{"formula": "tetragonal Ag1 Mg1 Zn2", "sg": "I4/mmm, tetragonal", "xc": "SCAN", "unit cell volume [Å³]": 124.8, "number of atoms in the cell": 8, "volume per atom [Å³]": 15.59}
{"formula": "trigonal Sb1 Te1 Ti2", "sg": "P-3m1, trigonal", "xc": "DFT-r2SCAN", "unit cell volume (Z = 2) [Å³]": 181.3}
{"formula": "orthorhombic Bi2 O5 Zr1", "sg": "Cmc2_1, orthorhombic", "xc": "SevenNet-0 (machine-learned potential)", "volume of the conventional unit cell (32 atoms) [Å³]": 564.8, "volume per atom [Å³]": 17.65}
{"formula": "monoclinic Cu1 O3 Ta1", "sg": "C2/m, monoclinic", "xc": "r2SCAN+rVV10", "volume of the conventional unit cell (40 atoms) [Å³]": 530.8}